DFT results

Within r2SCAN meta-GGA, a nearest-neighbor Ga<sub>In</sub>–N<sub>O</sub> pair in bixbyite In<sub>2</sub>O<sub>3</sub> (Ia-3) (remark: the host may rearrange around Ga_In–N_O(+4)) is found to have a (4+/3+) transition level above the valence band of -0.29 eV. Within r2SCAN+U and HSE06, Ag3CoF6 (P21/c) is found to have an ω<sub>LO</sub>,max of 552 cm⁻¹.